Calculated properties

At the DFT (r2SCAN) level, YTi2Fe9 [R-3m] shows a unit cell volume (hexagonal axes) of 501.1 Å³, a number of atoms in the cell of 36 and a volume per atom of 13.92 Å³.
According to hybrid DFT (HSE06), tetragonal iron diantimonide (FeSb2) [I4/mcm, no. 140] has a conventional cell volume of 253.8 Å³, a number of formula units Z of 4 and a volume per atom of 21.15 Å³.
At the DFT (r2SCAN) level, hexagonal Zr4InGaN2 [P-6m2, no. 187] shows a cell volume V (8 atoms) of 134.2 Å³.
According to DFT (r2SCAN), monoclinic diiron triselenide (Fe2Se3) [C2/m, no. 12] has a volume of the unit cell of 512.8 Å³ and a number of formula units Z of 4.
At the DFT (PBEsol) level, hexagonal CuIn [P6/mmm, no. 191] shows a cell volume V of 108.2 Å³ and a number of atoms in the cell of 6.
At the r²SCAN+D3(BJ) level, rhombohedral SnAsSe3 [R3m, no. 160] shows a conventional cell volume (hexagonal axes) of 364.9 Å³, a number of formula units Z of 3 and a volume per atom of 24.32 Å³.
According to r²SCAN+U, rhombohedral TmNi2SbO6 [R3, no. 146] has a unit cell volume (hexagonal axes, 30 atoms) of 340.2 Å³ and a volume per atom of 11.34 Å³.
According to DFT (r2SCAN), CaAl2Si2O7(OH)2·H2O [Cmcm] has a unit-cell volume of 674.9 Å³ and a number of formula units Z of 4.